Computed values

[r²SCAN] Sc6IrCu5 (Cmmm): real part of the relative permittivity at 633 nm = -3.3, imaginary part of the relative permittivity at 633 nm = 9.3
[PBEsol] MgHf3ZrZn (I4/mmm): average volume per atom = 20.6 Å³ per atom
[r²SCAN] HfTiCoIr (F-43m): magnetization = 0.33 T, spin polarization at the Fermi level = 69 %
[HSE06] hexagonal PuH3 (P63/mmc), (10-10) surface, ending in half a plane of H over PuH2, from the bulk band edges: surface electron affinity (EA) = 4.03 eV
[r²SCAN] Ca2Cu2Ag (C2/c): reflectance at 450 nm = 55 %, reflectance at 550 nm = 69 %, reflectance at 633 nm = 70 %, reflectance at 650 nm = 70 %
[r²SCAN] CsAl(SeO4)2 (P-3): average partial charge on cesium by Bader partitioning = 0.92 e, average partial charge on aluminum by Bader partitioning = 2.62 e, average partial charge on selenium by Bader partitioning = 3.05 e, average partial charge on oxygen by Bader partitioning = -1.20 e
[PBEsol] Ga2SbBi (I-42d): DOS within ~0.2 eV of EF = 0.041 states/eV per atom
[r2SCAN + SOC] Y2CrO6 (C2/c), holes: thermopower S with 1e+18 carriers/cm³ at 900 K = 854 μV K⁻¹, thermopower S with 1e+19 carriers/cm³ at 900 K = 656 μV K⁻¹, thermopower S with 1e+20 carriers/cm³ at 900 K = 458 μV K⁻¹, thermopower S with 1e+21 carriers/cm³ at 900 K = 258 μV K⁻¹